Simulation summary

Calculations on SiB2O5 in C2 with diffusion Monte Carlo on cohesion (with LDA's fixed nodes, against r²SCAN) yield a correction by diffusion Monte Carlo to the cohesive energy of -0.02 eV per atom. Calculations on Sc3SbSe6 in C2/m, No. 12 with diffusion Monte Carlo on cohesion (with LDA's fixed nodes, against r²SCAN+rVV10) yield a correction by diffusion Monte Carlo to the cohesive energy of -0.22 eV per atom. Calculations on SrZr4(PO4)6 in R-3 with diffusion Monte Carlo on cohesion (with LDA's fixed nodes, against r²SCAN) yield a correction by diffusion Monte Carlo to the cohesive energy of -0.11 eV per atom. With diffusion Monte Carlo on cohesion (with LDA's fixed nodes, against r²SCAN), we obtain for AlCaLiAs2 in P3m1, No. 156 a correction by diffusion Monte Carlo to the cohesive energy of -0.08 eV per atom. With diffusion Monte Carlo on cohesion (with LDA's fixed nodes, against r²SCAN+rVV10), we obtain for SeO2 in P42/mbc a correction by diffusion Monte Carlo to the cohesive energy of -0.26 eV per atom.